monoclinic Ag<sub>3</sub>PdBr<sub>7</sub> (space group Cm) by r2SCAN+rVV10 → mean Bader charge (Ag) 0.53 e, mean Bader charge (Pd) 0.69 e, mean Bader charge (Br) -0.33 e
monoclinic Mg<sub>3</sub>Cu<sub>4</sub>Zn<sub>2</sub> (space group C2/m) by r²SCAN → mean Bader charge (Mg) 1.55 e, mean Bader charge (Cu) -0.86 e, mean Bader charge (Zn) -0.61 e
rhombohedral Sc<sub>4</sub>NiRh<sub>2</sub>Ga (space group R-3m) by r²SCAN → mean Bader charge (Sc) 1.53 e, mean Bader charge (Ni) -1.26 e, mean Bader charge (Rh) -1.90 e, mean Bader charge (Ga) -1.09 e
monoclinic Cu<sub>2</sub>ZrTeSeS (space group C2/m) by r²SCAN → mean Bader charge (Cu) 0.26 e, mean Bader charge (Zr) 1.94 e, mean Bader charge (Te) -0.45 e, mean Bader charge (Se) -0.89 e, mean Bader charge (S) -1.12 e
rhombohedral Ni<sub>3</sub>Sn<sub>2</sub>As<sub>2</sub> (space group R-3m) by r²SCAN → mean Bader charge (Ni) -0.13 e, mean Bader charge (Sn) 0.63 e, mean Bader charge (As) -0.44 e
monoclinic Ba<sub>2</sub>BiSbO<sub>6</sub> by r²SCAN → mean Bader charge (Ba) 1.59 e, mean Bader charge (Bi) 1.99 e, mean Bader charge (Sb) 3.00 e, mean Bader charge (O) -1.36 e
C14H19N7 (space group P-1) by r2SCAN+rVV10 → mean Bader charge (C) 0.33 e, mean Bader charge (H) 0.07 e, mean Bader charge (N) -0.86 e
tetragonal Cu<sub>2</sub>MgAlTe<sub>4</sub> (space group I-42m) by r2SCAN+rVV10 → mean Bader charge (Cu) 0.25 e, mean Bader charge (Mg) 1.59 e, mean Bader charge (Al) 1.96 e, mean Bader charge (Te) -1.01 e
monoclinic ZnInF<sub>5</sub> (space group C2/c) by r²SCAN → mean Bader charge (Zn) 1.55 e, mean Bader charge (In) 2.23 e, mean Bader charge (F) -0.76 e
HfNb2Be9 (space group R-3m) by r²SCAN → mean Bader charge (Hf) 1.28 e, mean Bader charge (Nb) 0.33 e, mean Bader charge (Be) -0.22 e
tetragonal FePd<sub>2</sub>Pt (space group P4/mmm) by r²SCAN → mean Bader charge (Fe) 0.68 e, mean Bader charge (Pd) -0.23 e, mean Bader charge (Pt) -0.21 e
orthorhombic NpPd<sub>2</sub>Au<sub>3</sub> (space group Imm2) by r²SCAN → mean Bader charge (Np) 1.70 e, mean Bader charge (Pd) -0.25 e, mean Bader charge (Au) -0.40 e
monoclinic C<sub>13</sub>H<sub>12</sub>F<sub>3</sub>NO<sub>2</sub> (space group P2<sub>1</sub>) by r2SCAN+rVV10 → mean Bader charge (C) 0.36 e, mean Bader charge (H) 0.07 e, mean Bader charge (O) -1.19 e, mean Bader charge (N) -1.19 e, mean Bader charge (F) -0.68 e
monoclinic ZrSn(PO<sub>4</sub>)<sub>2</sub> (space group C2/m) by r²SCAN → mean Bader charge (Zr) 2.80 e, mean Bader charge (Sn) 1.61 e, mean Bader charge (P) 3.88 e, mean Bader charge (O) -1.52 e
monoclinic C<sub>13</sub>H<sub>14</sub>Cl<sub>2</sub>CoN<sub>2</sub> (space group P2<sub>1</sub>/m) by r2SCAN+rVV10 → mean Bader charge (N) -1.35 e, mean Bader charge (H) 0.06 e, mean Bader charge (Co) 1.21 e, mean Bader charge (C) 0.15 e, mean Bader charge (Cl) -0.69 e
trigonal AgMn<sub>2</sub>Cl<sub>6</sub> (space group P-31m) by r2SCAN+U → mean Bader charge (Ag) 0.79 e, mean Bader charge (Mn) 1.50 e, mean Bader charge (Cl) -0.63 e